Simulation summary

Ca2BiNbO6 (Pmm2, orthorhombic) / DFT (PBEsol) / unit cell volume 163.9 Å³ / number of atoms in the cell 10
Zn2Cd2SSe2Te (Amm2) / DFT (r2SCAN) / volume of the unit cell 420.3 Å³ / number of atoms in the cell 16
Mg2C3 (C2/m) / DFT (LDA) / cell volume (10 atoms) 104.5 Å³
wurtzite BeO (P63mc) / DFT (PBE) / cell volume 27.93 Å³ / number of atoms in the cell 4
MgHf2O5 (Cmcm, orthorhombic) / SevenNet-l3i5 (machine-learned potential) / unit cell volume (Z = 4) 431.1 Å³ / volume per atom 13.47 Å³
shandite-type Ni3Pb2Se2 / r2SCAN+rVV10 / unit cell volume (hexagonal axes) 388.3 Å³ / number of formula units Z 3
CsKLi2Te2 (P4mm) / DFT (r2SCAN) / volume of the unit cell 202.0 Å³ / number of formula units Z 1
CS2 (P42/mnm) / DFT (LDA) / unit-cell volume (Z = 2) 137.3 Å³
Y2FeO4 (I4/mmm) / MACE-MPA-0 (machine-learned potential) / unit cell volume (Z = 2) 177.7 Å³
MnP-type ZrTe (Pnma, orthorhombic) / MACE-MPA-0 (machine-learned potential) / cell volume 196.1 Å³ / number of formula units Z 4
Hf3Zr2SSe9 (P3m1) / r2SCAN+rVV10 / unit cell volume 376.3 Å³ / number of atoms in the cell 15
MgW2CoP4 (R3m, rhombohedral) / r2SCAN+rVV10 / unit cell volume (hexagonal axes) 364.3 Å³ / number of formula units Z 3